{"compound": "Sm2Cu2Cd", "space_group": "P4/mbm", "method": "r2SCAN", "remark": "4f moments left out", "magnetization M [μB/atom]": 0.0}
{"compound": "Fe1 Hf2 Mn3", "space_group": "R-3m", "system": "uniaxially strained by -1% along [0001]", "method": "r2SCAN", "magnetization M [μB/atom]": 0.9}
{"compound": "Al4 Cu5 Ni1", "space_group": "P3m1", "method": "r2SCAN+rVV10", "magnetization M [μB/atom]": 0.1}
{"compound": "Fe1 Ir1 Pd6", "space_group": "P4/mmm", "method": "PBEsol+SOC", "magnetization M [μB/atom]": 0.5}
{"compound": "SrCaSn", "space_group": "Pnma", "method": "r2SCAN+rVV10", "magnetization M [μB/atom]": 0.0}
{"compound": "Se4 Yb2 Zn1", "space_group": "Fd-3m", "method": "r2SCAN+rVV10", "magnetization M [μB/atom]": 0.0}
{"compound": "Mn1 O7 Sr3 Ti1", "space_group": "Cmcm", "method": "r2SCAN+U", "magnetization M [μB/atom]": 0.0}
{"compound": "α-NaMnO2", "method": "r2SCAN+U", "magnetization M [μB/atom]": 0.0}
{"compound": "B2 HfRu", "space_group": "Pm-3m", "method": "HSE06", "magnetization M [μB/atom]": 0.0}
{"compound": "U6ON5", "space_group": "C2/m", "method": "r2SCAN", "magnetization M [μB/atom]": 0.0}
{"compound": "Zr2FeN", "space_group": "P21/m", "method": "r2SCAN", "remark": "the magnetic order is undecided", "magnetization M [μB/atom]": 0.5}
{"compound": "Ra2Ru7O18", "space_group": "P-1", "method": "r2SCAN", "magnetization M [μB/atom]": 0.0}
{"compound": "Cr1 F6 Mn2", "space_group": "P42/mnm", "method": "r2SCAN+U", "magnetization M [μB/atom]": 0.0}
{"compound": "Bi1 Cu2 O4", "space_group": "I-4", "method": "r2SCAN+U", "magnetization M [μB/atom]": 0.0}
{"compound": "Ho3S4", "space_group": "I-43d", "method": "r2SCAN", "remark": "4f moments left out", "magnetization M [μB/atom]": 0.0}
{"compound": "N5 P3", "space_group": "P21/c", "method": "PBEsol", "magnetization M [μB/atom]": 0.0}